DFT results

Within DFT (PBEsol), Y₅Sb₃ [P6₃/mcm, #193] is found to have a unit cell volume of 423.4 Å³ and a number of formula units Z of 2.
Within PET-MAD-S 1.6 (machine-learned potential), In₂GaAs₃ [I4̄m2, #119] is found to have a unit cell volume (12 atoms) of 318.1 Å³.
Within PET-OMat-S (machine-learned potential), Mn6InSn [P-6m2] (remark: not the ground state) is found to have a unit cell volume of 112.7 Å³ and a number of atoms in the cell of 8.
Within PET-OMat-S (machine-learned potential), Nb₂MoO₈ [Cmm2, #35] is found to have a unit cell volume of 321.3 Å³ and a number of atoms in the cell of 22.